DFT results

Q: What does r2SCAN meta-GGA give for ErNiGe3 in Cmmm?
A: The elastic constant (C11) is 192 GPa, the elastic constant (C12) is 73.3 GPa, the elastic constant (C13) is 51.7 GPa, the elastic constant (C22) is 265 GPa, the elastic constant (C23) is 52.7 GPa and the elastic constant (C33) is 188 GPa.

Task: estimate the r2SCAN meta-GGA result for SrCa(SO4)2 in P-3m1, trigonal.
Answer: elastic constant (C11) 111 GPa, elastic constant (C12) 54.4 GPa, elastic constant (C13) 40.2 GPa, elastic constant (C33) 90.6 GPa, elastic constant (C44) 34.9 GPa and elastic constant (C14) 18.7 GPa